Calculated properties

* Br6 Cs2 Pb1 Sn1 (P4/mmm, No. 123): GGA-PBE unit cell volume (10 atoms) 423.7 Å³
* Ag2 Hf1 Zn3 (P4/mmm, No. 123): MS1 unit-cell volume (6 atoms) 96.18 Å³